First-principles data

## Ca₂Fe₂O₇ in Imma
r2SCAN+U results
number of electrons in occupied 3d states per Fe atom: 5.6
iron 3d band centre (filled states only, Fermi level at zero): -5.57 eV
number of electrons in occupied 2p states per O atom: 5.0
oxygen 2p band centre (filled states only, Fermi level at zero): -2.41 eV

## Ni2CrTe3 in P21/m
r2SCAN+rVV10 results
number of electrons in occupied 5p states per Te atom: 4.3
tellurium 5p band centre (filled states only, Fermi level at zero): -3.43 eV

## La4Ru2Ag5 in P2/m
DFT (r2SCAN) results
number of electrons in occupied 5d states per La atom: 2.2
lanthanum 5d band centre (filled states only, Fermi level at zero): -2.12 eV
number of electrons in occupied 4f states per La atom: 0.2
lanthanum 4f band centre (filled states only, Fermi level at zero): -1.76 eV
number of electrons in occupied 4d states per Ru atom: 7.4
ruthenium 4d band centre (filled states only, Fermi level at zero): -1.99 eV

## defect chalcopyrite MgGa₂Se₄
r2SCAN+rVV10 results
number of electrons in occupied 4s states per Ga atom: 1.0
VBM-referenced center of mass of the occupied Ga 4s partial DOS: -6.83 eV
number of electrons in occupied 4p states per Ga atom: 1.8
number of electrons in occupied 4p states per Se atom: 4.7
VBM-referenced center of mass of the occupied Se 4p partial DOS: -1.96 eV

## Er₃Co₂Ge₄ in C2/m
DFT (r2SCAN) results
number of electrons in occupied 5d states per Er atom: 2.2
erbium 5d band centre (filled states only, Fermi level at zero): -2.80 eV
number of electrons in occupied 3d states per Co atom: 7.9
cobalt 3d band centre (filled states only, Fermi level at zero): -2.08 eV
number of electrons in occupied 4s states per Ge atom: 1.3
germanium 4s band centre (filled states only, Fermi level at zero): -9.06 eV

## LaNiRhAsP in P4/nmm
DFT (r2SCAN) results
number of electrons in occupied 5d states per La atom: 2.3
number of electrons in occupied 4f states per La atom: 0.2
lanthanum 4f band centre (filled states only, Fermi level at zero): -2.27 eV
number of electrons in occupied 3d states per Ni atom: 8.8
nickel 3d band centre (filled states only, Fermi level at zero): -2.42 eV
number of electrons in occupied 4d states per Rh atom: 8.3

## La₃AgIn₃ in C2/m
DFT (r2SCAN) results
number of electrons in occupied 5s states per In atom: 1.2
indium 5s band centre (filled states only, Fermi level at zero): -5.38 eV
number of electrons in occupied 5p states per In atom: 2.3
indium 5p band centre (filled states only, Fermi level at zero): -1.44 eV

## Mg₂MnN₃ in Cmc2₁
DFT (r2SCAN) results
number of electrons in occupied 3d states per Mn atom: 5.0
VBM-referenced center of mass of the occupied Mn 3d partial DOS: -4.15 eV
number of electrons in occupied 2p states per N atom: 4.5
VBM-referenced center of mass of the occupied N 2p partial DOS: -3.51 eV

## ScHfCoRu in F-43m
DFT (r2SCAN) results
number of electrons in occupied 3d states per Sc atom: 1.9
scandium 3d band centre (filled states only, Fermi level at zero): -2.21 eV
number of electrons in occupied 5d states per Hf atom: 3.0
hafnium 5d band centre (filled states only, Fermi level at zero): -2.45 eV
number of electrons in occupied 3d states per Co atom: 7.9
cobalt 3d band centre (filled states only, Fermi level at zero): -1.93 eV

## KInP2O7 in P21/c
DFT (r2SCAN) results
number of electrons in occupied 3p states per K atom: 6.0
VBM-referenced center of mass of the occupied K 3p partial DOS: -11.02 eV
number of electrons in occupied 5s states per In atom: 0.5
VBM-referenced center of mass of the occupied In 5s partial DOS: -6.45 eV
number of electrons in occupied 5p states per In atom: 0.8
VBM-referenced center of mass of the occupied In 5p partial DOS: -4.73 eV

## Cu3Ag2Au2 in C2/m
DFT (r2SCAN) results
number of electrons in occupied 3d states per Cu atom: 9.8
copper 3d band centre (filled states only, Fermi level at zero): -2.56 eV
number of electrons in occupied 4d states per Ag atom: 9.9
silver 4d band centre (filled states only, Fermi level at zero): -4.90 eV
number of electrons in occupied 5d states per Au atom: 9.8
gold 5d band centre (filled states only, Fermi level at zero): -4.76 eV

## BeH2Br2 in C2/c
r2SCAN+rVV10 results
number of electrons in occupied 1s states per H atom: 1.0
VBM-referenced center of mass of the occupied H 1s partial DOS: -4.17 eV
number of electrons in occupied 4p states per Br atom: 5.2
VBM-referenced center of mass of the occupied Br 4p partial DOS: -2.12 eV